Computed values

[r²SCAN+rVV10] rhombohedral Bi6WO12 in #148: cell volume (hexagonal axes, 57 atoms) = 865.3 Å³, volume per atom = 15.18 Å³
[DFT-PBEsol] cubic LiCuSn in #216: unit cell volume (Z = 4) = 215.8 Å³
[DFT-r2SCAN] tetragonal Ti4TaTe4 in #87: volume of the conventional unit cell = 421.7 Å³, number of formula units Z = 2
[DFT-PBEsol] monoclinic LaLuSe3 in #12: unit cell volume (Z = 4) = 543.1 Å³
[DFT-r2SCAN] tetragonal CsNaPo in #129: volume of the conventional unit cell (Z = 2) = 260.4 Å³
[PET-MAD-S 1.6 (machine-learned potential)] monoclinic In2Ga2Al2PN5 in #5: cell volume V = 652.8 Å³, number of formula units Z = 4, volume per atom = 13.60 Å³
[r²SCAN+rVV10] monoclinic V2O3(OH)2 in #12: unit cell volume (18 atoms) = 168.8 Å³, volume per atom = 9.380 Å³
[rSCAN] trigonal Ba2ZnAu in #156: unit cell volume = 167.6 Å³, number of atoms in the cell = 4
[r²SCAN+rVV10] YCo2BGe in I4mm: unit cell volume (Z = 2) = 133.1 Å³
[MACE-MPA-0 (machine-learned potential)] trigonal Ni2AuIn2 in #156: unit cell volume = 87.51 Å³, number of formula units Z = 1
[DFT-PBEsol] KCd2AlS4 in I-42m: unit-cell volume = 385.4 Å³, number of formula units Z = 2
[r²SCAN+rVV10] Na2S3 in C2/c: volume of the unit cell = 878.4 Å³, number of atoms in the cell = 40
[DFT-r2SCAN] orthorhombic lanthanum titanium oxynitride (LaTiO2N) in #24: volume of the unit cell (20 atoms) = 245.8 Å³
[DFT-PBE] orthorhombic TmNiGe in #62: cell volume = 206.4 Å³, number of atoms in the cell = 12, volume per atom = 17.20 Å³
[DFT-r2SCAN] cubic Zr3Tl in #221: conventional cell volume = 89.48 Å³, number of atoms in the cell = 4
[r²SCAN+U] monoclinic KCrV3O5 in #6: unit cell volume (20 atoms) = 219.8 Å³, volume per atom = 10.99 Å³
[DFT-r2SCAN] orthorhombic Ni2As in #36: cell volume = 292.8 Å³, number of formula units Z = 8
[DFT-PBE] alpha-tantalum: unit cell volume (2 atoms) = 36.59 Å³
[MACE-MPA-0 (machine-learned potential)] tetragonal ZrCdAl2 in #123: unit cell volume (4 atoms) = 74.00 Å³
[DFT-HSE06] orthorhombic PtPdNi2 in #65: unit cell volume (Z = 2) = 109.7 Å³
[DFT-PBE] tetragonal GaAl2N3 in #119: unit cell volume (12 atoms) = 134.3 Å³, volume per atom = 11.19 Å³
[DFT-PBEsol] VTiTaC3 in I4mm: cell volume = 119.3 Å³, number of atoms in the cell = 12
[DFT-PBEsol] monoclinic GaSb3Se2Te4 in #8: unit cell volume (Z = 2) = 574.2 Å³, volume per atom = 28.71 Å³
[DFT-r2SCAN] orthorhombic RhCu2Al4 in #65: unit cell volume = 199.4 Å³, number of atoms in the cell = 14